{"formula": "Ca2PtN2", "sg": "Immm", "xc": "HSE06 with spin-orbit coupling where it matters, averaged at 300 K, over all directions", "average effective mass of holes with the HSE06 hybrid functional [m0]": 0.72}